| Formula | Space group | Method | Remark | Result |
|---|---|---|---|---|
| Na₇LiGe₂O₈ | P1̄, triclinic | r²SCAN | - | total spin moment per formula unit 0.00 μB |
| KB₃S₅ | C2, monoclinic | r²SCAN | - | total spin moment 0.00 μB/formula unit |
| LaCr₂SiGeC | P4mm, tetragonal | GGA-PBEsol | another spin order may be lower | magnetic moment 0.67 μB per formula unit |
| barium uranate(IV) | Imma, orthorhombic | r²SCAN+U | - | total magnetic moment 0.00 μB/formula unit |